Computed values

BLYP run on beta-Ga2Se3 in Cc finished: volume of the unit cell = 567.8 Å³, number of atoms in the cell = 20, volume per atom = 28.39 Å³
r²SCAN+D4 run on BeCdSe2 in I-42d finished: volume of the unit cell = 350.8 Å³, number of formula units Z = 4
MACE-MPA-0 (machine-learned potential) run on Be3Mg3S5Te in P3m1 finished: volume of the unit cell = 241.9 Å³, number of atoms in the cell = 12
PET-OMat-S (machine-learned potential) run on L12 Pd3V finished: volume of the unit cell = 59.15 Å³, number of formula units Z = 1